formula  symmetry  case  theory  remark  total energy relative to the ferromagnetically initialized calculation [meV per Mn atom]
orthorhombic Pd11Mn  No. 71  no spin  LDA  doubtful: it includes the strain energy of another functional's geometry  859.1